{"formula": "HgF2", "sg": "Pnma", "case": "+3% uniaxial strain along [100]", "xc": "hybrid DFT (HSE06)", "computed band gap [eV]": 2.62}
{"formula": "Hg5Sn3", "sg": "P4/mmm", "xc": "PET-OMat-S (machine-learned potential)", "average volume per atom [Å^3/atom]": 26.3}
{"formula": "AuInS", "sg": "P21/c", "case": "gold interstitial (Au_i), at the chemical potential limit most favorable to the defect", "xc": "r2SCAN with HSE06 band edges", "remark": "further charges may be stable", "midgap formation energy [eV]": 1.05}
{"formula": "Sr2MgTeO6(010) surface", "sg": "C2/m", "xc": "DFT (r2SCAN)", "surface formation energy [J m-2]": 1.38}
{"formula": "NaBi", "sg": "P4/mmm", "xc": "PBEsol + SOC", "Drude plasma frequency in the a direction [eV]": 6.6, "plasma frequency ωp along c [eV]": 2.5}
{"formula": "keatite (SiO2)", "sg": "P43212", "xc": "DFT (r2SCAN)", "largest linear electro-optic coefficient [pm/V]": 0.15, "maximum n³r [pm/V]": 0.51, "largest electro-optic n³r normalised to the permittivity along the field [pm/V]": 0.11}
{"formula": "Tb7Se8", "sg": "Fm-3m", "xc": "r2SCAN, with independent particles", "imaginary refractive index k of the film at 365 nm": 0.65, "index of refraction of the film at 365 nm": 2.47}
{"formula": "AgCrF5", "sg": "Immm", "case": "spins ferromagnetic", "xc": "DFT (PBEsol)", "enthalpy of formation [eV/atom]": -2.02}
{"formula": "C4H5N3O2", "sg": "P21/c", "xc": "r2SCAN+rVV10", "number of 2p electrons per nitrogen atom in filled states": 3.5, "occupied N 2p band center relative to the valence band maximum [eV]": -3.75}
{"formula": "Ag2SiS3", "sg": "Cc", "xc": "hybrid DFT (HSE06)", "remark": "doubtful", "hole effective mass mh* harmonically averaged over directions [m₀]": 1.552}
{"formula": "BaBeSbH", "sg": "P3m1", "case": "fixed SrBeSbH cell", "xc": "DFT (r2SCAN)", "remark": "without LO-TO splitting", "highest phonon wavenumber at q = 0 (without LO–TO splitting) [cm⁻¹]": 1575}
{"formula": "Sc2PtGa", "sg": "P21/m", "xc": "DFT (r2SCAN)", "unscreened free-electron (Drude) plasma energy [eV]": 3.19, "minimum unscreened ħω_p over polarizations [eV]": 2.18, "energy of the lowest plasmon mode [eV]": 13.19, "localised surface plasmon Q factor (−ε1/ε2) for 633 nm light": 0.25, "opaque-surface solar absorptance α_sol [%]": 45, "visible light transmission (VLT) through a 10 nm film [%]": 32}
{"formula": "YAg2F6", "sg": "Immm", "xc": "DFT (r2SCAN)", "imaginary part of the interband dielectric function at 3 eV": 1.0, "imaginary part of the interband dielectric function at 5 eV": 0.25}
{"formula": "P-3m1 Ge2Sb2Te5(0001) on P4mm BaTiO3(110)", "xc": "r2SCAN+rVV10", "interfacial work of separation [J m-2]": 0.32, "smallest cross-interface atomic separation [Å]": 2.81, "interface dipole (ID) [eV]": 0.05}
{"formula": "BaGe2S5", "sg": "Fd-3m", "case": "(100) surface, ending in S over 2 S (out of Ge2S2), half a plane of Ba, 2 Ge (out of Ge2S2) and 4 S", "xc": "r2SCAN+rVV10", "energy of occupied surface states above the valence band maximum [eV]": 0.95, "isotropic surface stress f (tensile positive) [N/m]": 0.3}
{"formula": "SmSeCl", "sg": "Pmmn", "xc": "r2SCAN+rVV10", "remark": "4f levels left out", "convex hull distance ΔE_hull [meV atom⁻¹]": 69, "calculated density [g/cm3]": 4.91}
{"formula": "Al(110) [Fm-3m] deposited on Mn5Ge3(10-10) [P63/mcm]", "xc": "r2SCAN+rVV10", "interfacial work of separation [J m-2]": 2.28, "smallest cross-interface atomic separation [Å]": 2.55, "work function difference (Al minus Mn5Ge3) [eV]": -0.512}
{"formula": "Na2PdF4", "sg": "P21/c", "xc": "r2SCAN shifted to the HSE06 gap", "n(0)": 1.54, "clamped-ion dielectric permittivity ε(∞)": 2.36, "n(589 nm)": 1.55, "optical birefringence (λ → ∞)": 0.094, "589 nm birefringence": 0.102, "Abbe number Vd": 44}
{"formula": "HoMnO3", "sg": "Pnma", "xc": "r2SCAN+U", "effective density of states at the valence band edge at 300 K [per cm³]": 1.1e+20, "spacing between the uppermost valence band and the next one of like spin [eV]": 0.56, "ΔE to VB top of opposite spin [eV]": 1.72}
{"formula": "Bi2GeO5(100) [Cmc21] covered by Si(100) [Fd-3m]", "xc": "r2SCAN+rVV10 with HSE06 band edges", "VBM of Si relative to Bi2GeO5 [eV]": 2.19}
{"formula": "CaAl3(BO3)4", "sg": "R32", "xc": "DFT (r2SCAN)", "electric field gradient (EFG) Vzz at calcium nuclei [×10²¹ V/m²]": -1.29, "EFG asymmetry (Ca)": 0.00, "absolute value of eQV_zz/h at the calcium nucleus [MHz]": 1.27, "position of the highest-frequency peak in the calcium NQR spectrum [MHz]": 0.272, "electric field gradient (EFG) Vzz at aluminum nuclei [×10²¹ V/m²]": 1.13, "EFG asymmetry (Al)": 0.18}
{"formula": "HgCdS2", "sg": "Pmn21", "case": "mercury-on-cadmium antisite defect (Hg_Cd), at the chemical potential limit most favorable to the defect", "xc": "r2SCAN+rVV10 with HSE06 band edges", "formation energy (charge +2, Fermi level at VBM) [eV]": 0.23, "formation energy (charge 0, Fermi level at VBM) [eV]": 0.10}
{"formula": "CeCd(PO4)2", "sg": "I-4m2", "xc": "DFT (r2SCAN)", "mean Bader atomic volume of cerium [Å^3]": 14.9, "mean Bader atomic volume of cadmium [Å^3]": 13.2, "mean Bader atomic volume of phosphorus [Å^3]": 2.8, "mean Bader atomic volume of oxygen [Å^3]": 14.2}
{"formula": "SrZnIn", "sg": "Pnma", "xc": "DFT (r2SCAN)", "mean atoms-in-molecules (AIM) charge on Sr [e]": 1.33, "mean atoms-in-molecules (AIM) charge on Zn [e]": -0.58, "mean atoms-in-molecules (AIM) charge on In [e]": -0.75}
{"formula": "cristobalite-type BAsO4(100) surface", "case": "terminated by O over O, from the bulk band edges", "xc": "hybrid DFT (HSE06)", "surface electron affinity [eV]": 4.43}
{"formula": "C15H10ClNOS2", "sg": "P-1", "xc": "r2SCAN+rVV10 shifted to the HSE06 gap", "n(0)": 1.92, "clamped-ion dielectric permittivity ε(∞)": 3.68, "n(589 nm)": 2.00, "optical birefringence (λ → ∞)": 0.385, "589 nm birefringence": 0.459, "Abbe number Vd": 13}
{"formula": "EuBiO2F", "sg": "P21/m", "case": "151Eu Mössbauer effect", "xc": "DFT (r2SCAN)", "δIS (Eu, rel. to EuF3) [mm/s]": -8.3}
{"formula": "BaMg2P2O8", "sg": "P-3", "xc": "hybrid DFT (HSE06)", "a-axis lattice constant [Å]": 5.333, "length of lattice vector c [Å]": 8.082, "calculated density [g/cm3]": 3.136, "average distance from each atom to its closest neighbor [Å]": 1.678, "min. O–1NN distance [Å]": 1.504, "distance from O to its farthest first-shell neighbor [Å]": 1.542}
{"formula": "Zr6NiRu5", "sg": "Immm", "xc": "DFT (r2SCAN)", "mean atoms-in-molecules (AIM) charge on Zr [e]": 1.53, "mean atoms-in-molecules (AIM) charge on Ni [e]": -1.02, "mean atoms-in-molecules (AIM) charge on Ru [e]": -1.63}
{"formula": "HfTa3C4", "sg": "Pm-3m", "xc": "PBEsol + SOC", "superconducting gap parameter Δ [meV]": 0.81, "relative spread of SC gap values [%]": 40, "London penetration depth λL [nm]": 35, "coherence length [nm]": 140, "electronic specific heat coefficient γ including electron-phonon enhancement [mJ/(K² mol of formula units)]": 9.1, "total DOS at the Fermi level (both spins) [per eV per atom]": 0.29}
{"formula": "LaCuMgS3", "sg": "P21/m", "xc": "DFT (r2SCAN)", "convex hull distance ΔE_hull [meV atom⁻¹]": 38, "cohesive energy Ec [eV/atom]": 4.72, "calculated density [g/cm3]": 4.41}
{"formula": "Mg3In2S6", "sg": "R3", "xc": "r2SCAN+rVV10", "convex hull distance ΔE_hull [meV atom⁻¹]": 78, "cohesive energy Ec [eV/atom]": 3.87, "calculated density [g/cm3]": 3.07}